Formula	Symmetry	Case	Theory	Result
ScBiO3	Cc	+3% biaxial strain in the (100) plane	r2SCAN meta-GGA	lowest ω_opt(Γ) (< 0 if imaginary) 52.68 cm⁻¹; mean high-frequency relative permittivity 5.111; directionally averaged long-wavelength refractive index 2.261
ScB4N5	I-4, no. 82	-	r2SCAN meta-GGA	lowest ω_opt(Γ) (< 0 if imaginary) 297.0 cm⁻¹
intermetallic Hf2MnAu	P4/mmm, no. 123	on the lattice of Hf2MoAu	r2SCAN meta-GGA	lowest ω_opt(Γ) (< 0 if imaginary) 79.64 cm⁻¹
ZnAlAsSe	R3m	-	r2SCAN meta-GGA	lowest ω_opt(Γ) (< 0 if imaginary) 66.49 cm⁻¹; mean κ_lat (T = 300 K) 18.48 W/m·K; in-plane (⊥ c) lattice thermal conductivity at 300 K 19.50 W/m·K; direction-averaged lattice contribution to the thermal conductivity at 300 K with every element isotopically pure 19.34 W/m·K
hafnium niobium carbide (HfNbC2)	P-6m2, no. 187	-	r2SCAN meta-GGA	lowest ω_opt(Γ) (< 0 if imaginary) 205.5 cm⁻¹; phonon contribution to the basal-plane electrical resistivity at 300 K 36.41 μΩ·cm; phonon-induced electrical resistivity in the c direction at 300 K 9.796 μΩ·cm; dimensionless electron–phonon coupling λ_el-ph 0.455; electron mean free path (EMFP) at 300 K 8.369 nm
SrZrO2Te	P4mm, no. 99	-	SevenNet-l3i5 (machine-learned potential)	lowest ω_opt(Γ) (< 0 if imaginary) 72.49 cm⁻¹
Sn2Ge5Pb	R3m, no. 160	-	r2SCAN meta-GGA	lowest ω_opt(Γ) (< 0 if imaginary) 29.20 cm⁻¹
beryllium magnesium cadmium telluride (BeMgCd2Te4)	P-42m, no. 111	+0.8% biaxial strain in the (001) plane	r2SCAN meta-GGA	lowest ω_opt(Γ) (< 0 if imaginary) 39.52 cm⁻¹; mean high-frequency relative permittivity 6.715; directionally averaged long-wavelength refractive index 2.591; n_e − n_o 0.009
CuSiO3	R-3, no. 148	-	r2SCAN meta-GGA	lowest ω_opt(Γ) (< 0 if imaginary) -736.2 cm⁻¹
intermetallic Sc2Zn	Cmcm, no. 63	-	r2SCAN meta-GGA	lowest ω_opt(Γ) (< 0 if imaginary) 47.82 cm⁻¹
barium strontium gold phosphide (BaSrAu2P2)	P-3m1, no. 164	-	DFT (PBEsol)	lowest ω_opt(Γ) (< 0 if imaginary) 57.57 cm⁻¹
Rb2TeBr4	I4/mmm, no. 139	on the lattice of Rb2SeBr4	r2SCAN meta-GGA	lowest ω_opt(Γ) (< 0 if imaginary) 23.80 cm⁻¹